First-principles data

We ran r²SCAN on ZrW$_{3}$Fe$_{8}$ (P3m1, No. 156) (remark: metallic, and in good metals electrons carry most of the heat) and found that its B/G ratio is 1.80, its longitudinal acoustic velocity is 5.36 km s⁻¹, its shear-wave speed c$_{s}$ is 3.03 km s⁻¹, its mean sound velocity v$_{m}$ is 3.37 km s⁻¹, its Debye temperature is 422 K and its minimum lattice thermal conductivity is 1.1 W/mK.
When BiGaTeO$_{6}$ (P312, No. 149) is calculated with r²SCAN, the electron–LO-phonon coupling constant α$_{e}$ is 2.04, the polaron binding energy for electrons is 117 meV, the polaron effective mass m*$_{p}$ (electron) is 0.76 m_e, the Fröhlich electron-phonon coupling parameter for holes is 2.29, the polaron binding energy for holes is 131 meV and the m* (hole polaron) is 1.0 m_e.
We ran HSE06 on Ba$_{2}$CaSeO$_{6}$ (Fm$\bar{3}$m, No. 225) and found that its calculated energy band gap is 4.44 eV.
We ran r²SCAN on a neutral missing phosphorus atom in chalcopyrite cadmium germanium phosphide (I$\bar{4}$2d, No. 122) (P-rich conditions) and found that its formation energy before geometry optimization is 2.50 eV and its variation of the total magnetic moment is 0.8 μ_B.